Ga2 O7 Si1 Sr2 [#4]
functional: r2SCAN meta-GGA
E_hull: 0.0 meV atom⁻¹
atomisation energy per atom: 5.64 eV atom⁻¹
crystal density: 4.47 g/cm^3

β-trisilicon tetranitride, Hf on the Si site neighboring C on the N site (Hf(Si)–C(N))
functional: HSE06 hybrid DFT
pairing energy (energy cost of separating the pair) for (C(N)–Hf(Si))^• from C(N)^• + Hf(Si)^×: -0.42 eV
pairing energy (energy cost of separating the pair) for (C(N)–Hf(Si))^× from C(N)^× + Hf(Si)^×: -0.56 eV
pairing energy (energy cost of separating the pair) for (C(N)–Hf(Si))′ from C(N)′ + Hf(Si)^×: -0.30 eV

Ag1 B1 S2 [#4]
functional: r2SCAN meta-GGA
EFG Vzz (Ag): -6.40 ×10²¹ V/m²
EFG asymmetry parameter η at the Ag site: 0.19
EFG Vzz (B): 2.35 ×10²¹ V/m²
EFG asymmetry parameter η at the B site: 0.33
magnitude of the B quadrupole coupling constant: 2.31 MHz
B NQR frequency ν_NQR (highest line): 1.17 MHz

ordered Rb0.5Na1.5AgSb [#6]
functional: r²SCAN+rVV10
me* along b: 0.17 m0
effective electron mass at 8° to the ab-plane normal: 0.31 m0
electron effective mass in a direction tilted 8 degrees from the a axis: 0.48 m0

disodium tetrachloropalladate (Na2PdCl4) [#130], at 300 kelvin
functional: r2SCAN meta-GGA
lattice thermal conductivity along the a axis within a single 100 nm grain: 0.92 W m⁻¹ K⁻¹
intragranular κ_lat along the b axis (grain size 100 nm): 0.92 W m⁻¹ K⁻¹
intragranular κ_lat along the c axis (grain size 100 nm): 0.65 W m⁻¹ K⁻¹

ordered Mg0.25Hg0.5Cd0.25Se [#121], (001) face, a half layer of Hg termination above 2 Se
functional: r²SCAN+rVV10
scalar surface stress ½ Tr f (positive if tensile): 0.2 N/m

Al1 Au4 Sr1 Zn2 [#166]
functional: r2SCAN meta-GGA
Im ε_inter at ħω = 0.5 eV: 49
Im ε_inter at ħω = 0.75 eV: 65
Im ε_inter at ħω = 1 eV: 36
Im ε_inter at ħω = 1.25 eV: 28
Im ε_inter at ħω = 1.5 eV: 21
Im ε_inter at ħω = 2 eV: 19

Nb1 W1 Zn4 [#216]
functional: r2SCAN meta-GGA
average volume per atom: 14 Å3/atom

TiTa2AlC2 [P63/mmc]
functional: r2SCAN meta-GGA
average volume per atom: 13 Å3/atom

Ag6 Ba1 Te4 [#8]
functional: r²SCAN+rVV10
mean atoms-in-molecules (AIM) charge on Ag: 0.12 e
mean atoms-in-molecules (AIM) charge on Ba: 1.40 e
mean atoms-in-molecules (AIM) charge on Te: -0.53 e

β-NaFeO2-type lithium iron dioxide
functional: r²SCAN + spin-orbit coupling
MAE density: 0.053 MJ/m³
magnetic anisotropy ΔE: 0.015 meV per magnetic atom

Cu1 I1 O6 Sr1 [#149], under uniaxial strain of +1.5% in the [1-100] direction, other dimensions fixed
functional: optB88-vdW+U
net magnetic moment μ: 0.2 μ_B/atom

HfSnO4 [I-4m2]
functional: r2SCAN meta-GGA
largest electro-optic tensor element rij: 2.35 pm/V
largest product of the cubed refractive index and the Pockels coefficient: 17.6 pm/V
maximum n³r/ε with ε along the applied field: 1.72 pm/V

gallium mononitride (GaN), Si on the N site (Si(N))
functional: HSE06 hybrid DFT
full width at half maximum of the emission band at 300 K for hole capture at charge -1: 0.44 eV

CaFe2O4-type BaDy2O4
functional: r2SCAN meta-GGA
remark: 4f levels left out
calculated Eg^dir: 3.78 eV

chalcopyrite Ga0.5Al0.5As, vacant Al site (Va(Al))
functional: r²SCAN with HSE06 band edges
remark: further charges may be stable
ε(1+/1−) − Ev: 0.56 eV
Ec − ε(1+/1−): 1.51 eV
ε(1−/2−) − Ev: 0.76 eV
Ec − ε(1−/2−): 1.32 eV
ε(2−/3−) − Ev: 1.21 eV
Ec − ε(2−/3−): 0.86 eV

IrCu2Zn5 [I4/mmm]
functional: r2SCAN meta-GGA
formation energy from the elements: -0.2 eV atom⁻¹

La1 Sc1 Y4 [#12]
functional: r2SCAN meta-GGA
bulk resistivity times mean free path along the axis where the product is largest: 56.0 ×10⁻¹⁶ Ω m²

BaMg5Al2 [Immm]
functional: r2SCAN meta-GGA
bare conduction-electron plasma energy Ep: 4.26 eV
lowest unscreened intraband plasma energy over electric-field directions: 4.08 eV
energy of the lowest plasmon mode: 10.59 eV
plasmonic FOM (−Re ε/Im ε) at 633 nm: 0.24
solar absorptance of an opaque sample: 36 %
fraction of daylight transmitted by a 10-nm-thick film: 16 %

Au6 Cu6 La1 [#71]
functional: r2SCAN meta-GGA
reflectivity at 450 nm: 51 %
reflectivity at 550 nm: 58 %
reflectivity at 633 nm: 67 %
reflectivity at 650 nm: 68 %

Ga3 La3 Pd8 [#12]
functional: r2SCAN meta-GGA
plasma frequency ωp: 3.12 eV
root mean square (RMS) electron velocity on the Fermi surface: 4.21 ×10⁵ m/s
electrical resistivity times electron MFP: 22.9 ×10⁻¹⁶ Ω m²
minimum plasma frequency: 2.61 eV
maximum Drude plasma frequency: 3.74 eV
electrical resistivity times electron mean free path (ρ·λ) for transport along the best axis: 16.9 ×10⁻¹⁶ Ω m²

Ag1 Cu7 In8 Te16 [#82]
functional: r²SCANh
calculated energy band gap: 1.0 eV

Sc1 Se3 Y1 [#12]
functional: r²SCAN+rVV10
stiffness coefficient c44: 37.2 GPa
stiffness coefficient c55: 32.7 GPa
stiffness coefficient c66: 32.2 GPa
stiffness coefficient c15: -2.3 GPa
stiffness coefficient c25: 6.7 GPa
stiffness coefficient c35: 1.5 GPa

As1 Cs2 H4 O8 P1 [#5]
functional: SevenNet-l3i5 (machine-learned potential)
G_Hill: 9.45 GPa
Young's modulus E in the Hill approximation: 24.63 GPa
largest normal-mode wavenumber at the simulation cell's Brillouin-zone center: 2434 cm^-1
CsH2PO4–CsH2AsO4 mixing energy (Fdd2 endmembers as reference): 1.111 meV atom⁻¹
Poisson's ratio from the Hill-averaged bulk and shear moduli: 0.303
aggregate compressional wave velocity VP: 3.212 km s⁻¹